DFT results

DFT (r2SCAN) predicts that ZnMoO4·H2O [Fddd] has a density of 2.71 g cm⁻³, a formation energy ΔE_cp relative to the most competing phases of 61 meV atom⁻¹ and an E_coh of 4.50 eV/atom.